Calculated properties

Q: What does r2SCAN give for Ag2 Sc3 Zn1 (#123)?
A: The ratio of absorption cross-section to particle volume for a small sphere suspended in water at wavelengths of 400 to 700 nm is 25 μm²/μm³ and the ratio of absorption cross-section to particle volume for a small sphere suspended in water at wavelengths of 700 to 1350 nm is 9.2 μm²/μm³.

Task: estimate the r2SCAN result for C15 Mn5 Y12 (#189).
Answer: net magnetization 0.08 μB per atom

Task: estimate the HSE06 result for Ca1 Mn1 Ru1 Si2 (#119) (collinear up-up-down state).
Answer: net magnetization 0.18 μB per atom

Q: What does r2SCAN give for LaYMn2CSi2 (Cm)?
A: The formation energy from the elements is -0.51 eV/atom.

Q: What does r2SCAN give for Au1 Mo1 Pd4 (#47)?
A: The real part of the dielectric constant at a wavelength of 633 nm is -8.8 and the ε2 at 633 nm is 36.

Task: estimate the r2SCAN + SOC result for Ag2 Ge1 Mg1 O4 (#82) (remark: The undoped crystal's own electrons and holes change the coefficient by 10 μV/K or more up to 10¹⁸ per cm³ at 600 K and up to 10²⁰ at 900 K, and the second set's often at heavier doping and lower temperature too. Those values, of which some even have their sign reversed, hang on the gap, and on giving electrons and holes the same relaxation time. r2SCAN usually makes a gap too narrow. HSE06 gives these bands a gap of 1.93 eV).
Answer: σ/τ (undoped, 600 K) 0.0084 ×10¹⁸ per Ω m s and σ/τ (undoped, 900 K) 0.17 ×10¹⁸ per Ω m s

Q: What does r2SCAN give for Al1 Ga1 Ti1 (#141)?
A: The Ti 3d projected DOS at the Fermi level (states/eV per Ti atom) is 0.70, the Ga 4s projected DOS at the Fermi level (states/eV per Ga atom) is 0.031, the Ga 4p projected DOS at the Fermi level (states/eV per Ga atom) is 0.10 and the Al 3p projected DOS at the Fermi level (states/eV per Al atom) is 0.10.

Task: estimate the LAK result for Si1 Ti1 V1 (#129).
Answer: computed E_gap 0.00 eV

Task: estimate the PBEsol result for As2 Hf1 Ru2 (#139) (at the lattice parameters of HfRu₂P₂) (remark: without LO-TO splitting).
Answer: highest Γ-point phonon frequency 456 cm-1

Q: What does r2SCAN+rVV10 give for alpha-GeSe (Pnma)?
A: The Ge-site Vzz is -7.63 ×10²¹ V/m², the η of the EFG at Ge is 0.22, the absolute value of eQV_zz/h at the germanium nucleus is 36.2 MHz, the max. NQR freq. (Ge) is 6.00 MHz, the Se-site Vzz is -11.6 ×10²¹ V/m² and the η of the EFG at Se is 0.08.

Q: What does r2SCAN+rVV10 shifted to the HSE06 gap give for Au1 Se3 Tl1 U1 (#63)?
A: The n∞ is 2.88, the high-frequency dielectric constant is 8.29, the 589 nm refractive index is 3.39, the static electronic birefringence is 0.181, the birefringence Δn at 589 nm is 0.518 and the E_onset (direct absorption, α = 1/μm) is 2.05 eV.

Q: What does r2SCAN+U give for Ca2Cr2O5 (Ima2)?
A: The single-crystal elastic constant C11 is 259 GPa, the single-crystal elastic constant C12 is 105 GPa, the single-crystal elastic constant C13 is 80.1 GPa, the single-crystal elastic constant C22 is 237 GPa, the single-crystal elastic constant C23 is 91.7 GPa and the single-crystal elastic constant C33 is 215 GPa.

Task: estimate the r2SCAN+rVV10 result for C₁₈H₁₃BrN₂O₂ (#7).
Answer: effective electron mass along a* 1.6 m_e, me*[010] 4.1 m_e and electron effective mass along c 10 m_e

Q: What does r2SCAN + SOC give for N8 O6 P6 Sr3 (#147)?
A: The energy separation of the spin-split valence bands is 0.00 meV, the k-linear spin-splitting coefficient of the valence band is 0.00 eV Å, the conduction-band spin splitting Δc is 0.00 meV and the conduction band spin splitting parameter αc is 0.00 eV Å.

Task: estimate the r2SCAN+rVV10 and r2SCAN result for Hg2 Mg1 Te3 (#9) (remark: signs depend on the cell's orientation).
Answer: piezoelectric tensor component e11 0.08 C m⁻², piezoelectric tensor component e12 -0.07 C m⁻², piezoelectric tensor component e13 0.00 C m⁻², piezoelectric tensor component e15 0.06 C m⁻², piezoelectric tensor component e24 0.09 C m⁻² and piezoelectric tensor component e26 -0.07 C m⁻²

Q: What does r2SCAN shifted to the HSE06 gap give for Al2 Cr3 Cu1 Se8 (#160)?
A: The computed absorption onset energy minus bandgap is 0.29 eV, the E_onset (direct absorption, α = 10/μm) is 1.98 eV, the α_direct at λ = 589 nm is 13 per μm and the ideal solar conversion efficiency of a 0.5 micron thick PV cell without phonon-assisted absorption is 22.2 %.

Q: What does optB88-vdW give for TaNb3Ru12 (Im-3m)?
A: The electronic density of states near the Fermi level (within about 0.4 eV) is 1.106 states/eV per atom.

Q: What does r2SCAN + SOC give for holes in CuP10 (P-1) (remark: The undoped crystal's own electrons and holes change the coefficient by 10 μV/K or more up to 10¹⁸ per cm³ at 900 K, and the second set's often at heavier doping and lower temperature too. Those values hang on the gap, and on giving electrons and holes the same relaxation time. r2SCAN usually makes a gap too narrow. HSE06 gives these bands a gap of 1.67 eV)?
A: The Seebeck coefficient α for a doping density of 1e+18/cm³ at 300 K is 622 μV K⁻¹, the Seebeck coefficient α for a doping density of 1e+19/cm³ at 300 K is 423 μV K⁻¹, the Seebeck coefficient α for a doping density of 1e+20/cm³ at 300 K is 225 μV K⁻¹ and the Seebeck coefficient α for a doping density of 1e+21/cm³ at 300 K is 31 μV K⁻¹.

Task: estimate the PET-OMat-S (machine-learned potential) result for MgZn3S3Te (R3m).
Answer: volume per atom 23.1 Å3/atom

Q: What does r2SCAN+U give for Cs7 F15 Ni4 (#14)?
A: The minimum nickel–fluorine bond distance d_min is 1.96 Å and the minimum cesium–fluorine bond distance d_min is 2.93 Å.

Task: estimate the r2SCAN with HSE06 band edges result for S on P's site in InSiP3 (Pnma) (site 4c at 0.13 0.25 0.1).
Answer: (+1/0) level relative to the valence band maximum 0.49 eV and (+1/0) level's depth below the conduction band minimum 0.01 eV

Q: What does r2SCAN give for Fe2 Mg1 O6 S2 Sr4 (#115)?
A: The mn* parallel to the (001) plane is 11 m_e.

Task: estimate the r2SCAN result for ThRu2P2 (Pnma).
Answer: number of electrons in occupied 6d states per Th atom 2.9, DOS-weighted average of E − E_VBM over occupied Th 6d states -3.30 eV, number of electrons in occupied 5f states per Th atom 0.6, DOS-weighted average of E − E_VBM over occupied Th 5f states -2.22 eV, number of electrons in occupied 4d states per Ru atom 7.3 and DOS-weighted average of E − E_VBM over occupied Ru 4d states -3.11 eV

Q: What does r2SCAN give for Ag1 Al2 Ga2 (#166)?
A: The volume per atom is 16.9 Å3/atom.

Q: What does r2SCAN give for Cu2 In9 Sr3 (#71)?
A: The width of the energy range where the principal components of Re ε differ in sign is 0.00 eV and the average interband dielectric loss factor ε″ over the 800–2500 nm band is 43.

Task: estimate the r2SCAN+rVV10 result for P4 S6 (#14).
Answer: formation energy from the elements -0.20 eV/atom
Experiment gives P2S3 (phase not stated) a formation enthalpy of -19.2 kcal/mol (298 K).

Task: estimate the r2SCAN+rVV10 result for C₁₇H₁₅NO₄S (#2).
Answer: computed E_gap 2.85 eV

Task: estimate the r2SCAN result for Cl4 Hg1 In2 Pb1 (#12).
Answer: formation energy from the elements -0.99 eV/atom

Task: estimate the r2SCAN+rVV10 result for Ga2 Mg1 P4 Zn2 (#8) (spin-restricted).
Answer: volume per atom 19.6 Å3/atom

Task: estimate the r2SCAN result for Co1 Cu2 S3 (#59) (+1% [001] uniaxial strain).
Answer: lattice parameter a 3.726 Å, lattice constant b 11.18 Å, c lattice constant 5.163 Å, density 4.357 g/cm^3, average distance from each atom to its closest neighbor 2.149 Å and min. Cu–1NN distance 2.231 Å

Task: estimate the r2SCAN result for a neutral missing fluorine atom in fluorite-type BaF₂ (q = 0, unpaired electrons: 1) (remark: not checked against measurements).
Answer: formation energy referenced to half an isolated F₂ molecule 6.72 eV

Task: estimate the r2SCAN+U result for CuCoAlO4 (P4122) (remark: One compound that might be among its lowest competing phases, Cu5Co19O32 (structure by analogy, space group R3m, with 56 atoms in its primitive cell), went uncalculated, so the energy above the hull may be too low).
Answer: formation energy relative to the convex hull 52 meV per atom